Simulation summary

- K₂LiBe₂F₇ (P4̄2₁m, tetragonal): r2SCAN mean K Bader volume 18.9 Å^3, mean Li Bader volume 3.1 Å^3, mean Be Bader volume 1.3 Å^3, mean F Bader volume 16.6 Å^3
- BaAu2GeSe2S2 (C2): r²SCAN+SOC (remark: The undoped crystal's own electrons and holes change the coefficient by 10 μV/K or more up to 10¹⁸ per cm³ at 900 K, and the second set's often at heavier doping and lower temperature too. Those values hang on the gap, and on giving electrons and holes the same relaxation time. r2SCAN usually makes a gap too narrow. HSE06 gives these bands a gap of 1.38 eV) σ/τ at zero doping and T = 600 K 0.00051 ×10¹⁸ per Ω m s, σ/τ at zero doping and T = 900 K 0.019 ×10¹⁸ per Ω m s
- Na2HPO4·H2O (P-1): r2SCAN Na a-axis RMS displacement at 298 K 0.125 Å, rms displacement of Na along the b axis at 298 K 0.127 Å, u_rms of Na along c at 298 K 0.133 Å, H a-axis RMS displacement at 298 K 0.168 Å, rms displacement of H along the b axis at 298 K 0.162 Å, u_rms of H along c at 298 K 0.173 Å
- HgZn₂SSe₂ (Cm, monoclinic), neutral Zn(Hg) center, vs. pure elements, 36 atoms/cell: r²SCAN+D3(BJ) formation energy E_f -1.21 eV
- CdSe (P63mc), (10-10) surface, ending in half a plane of Cd2Se2 over CdSe, from the bulk band edges: HSE06 surface electron affinity 4.84 eV; vs lab value: CdSe (hexagonal, P63mc): surface electron affinity = 4.95 eV
- V₆IrGa (Pm3̄, cubic): r2SCAN Vzz(V) -3.00 ×10²¹ V/m², electric field gradient asymmetry η at the vanadium nucleus 0.06, magnitude of the V quadrupole coupling constant 3.77 MHz, frequency of the uppermost V NQR line 0.808 MHz, Vzz(Ir) 0.00 ×10²¹ V/m², Vzz(Ga) 0.00 ×10²¹ V/m²
- Ni4Cu4Zn (I4/mmm): r2SCAN magnitude of the Zn quadrupole coupling constant 3.98 MHz, frequency of the uppermost Zn NQR line 1.19 MHz
- BaLa₂CdO₅ (I4/mcm, tetragonal): r2SCAN nearest-neighbour Cd–O distance 2.14 Å, nearest-neighbour La–O distance 2.29 Å, nearest-neighbour Ba–O distance 3.03 Å
- Cd₂Sn₂SbAs₃ (C2, monoclinic), at 300 kelvin: r²SCAN+rVV10 lattice thermal conductivity κL 5.4 W/m·K, phonon thermal conductivity of the isotopically pure crystal 5.5 W/m·K, lattice contribution to the thermal conductivity with 100 nm grains 2.4 W/m·K, phonon thermal diffusivity 4.0 mm²/s, isochoric heat capacity per unit volume 1.35 MJ/(m³ K), heat-capacity-weighted anharmonic linewidth (% of frequency) 1.5
- TiRuNiAl (P4mm): PBEsol bulk modulus B 199 GPa
- Mg₁₄NbSn (Amm2, orthorhombic): r2SCAN orbital-resolved DOS at EF for Nb 4d (eV⁻¹ per Nb atom) 1.15, orbital-resolved DOS at EF for Sn 5s (eV⁻¹ per Sn atom) 0.030, orbital-resolved DOS at EF for Sn 5p (eV⁻¹ per Sn atom) 0.27
- sodium zinc orthosilicate (Na₂ZnSiO₄) (Pc, monoclinic): r²SCAN+rVV10 density ρ 3.43 g/cm³, formation energy ΔEcp relative to the most competing phases -18 meV/atom, crystal binding energy relative to isolated atoms 4.89 eV per atom; vs lab value: density = 3.4 g/cm³ (single crystal)
- ordered Sn₀.₅Si₀.₅F₃ (Fm3̄m, cubic): r2SCAN bulk-to-shear modulus ratio 4.01, longitudinal sound velocity 5.07 km s⁻¹, vt 2.19 km s⁻¹, average acoustic velocity 2.48 km s⁻¹, θD 286 K, theoretical minimum κL 0.79 W/m·K
- Eu5SiO4Cl6 (C2/c): r2SCAN per-atom electron population of the occupied O(2p) states 5.0, occupied O 2p band centre relative to the VBM -5.88 eV, per-atom electron population of the occupied Cl(3p) states 5.4, occupied Cl 3p band centre relative to the VBM -5.88 eV
- Hf₃NbCN₃ (Immm, orthorhombic): PET-MAD-S 1.6 (machine-learned potential) heat of formation -1.60 eV per atom
- Zr₄Zn₂O (Fd3̄m, cubic), (111) slab: r2SCAN specific surface energy 1.79 J m⁻²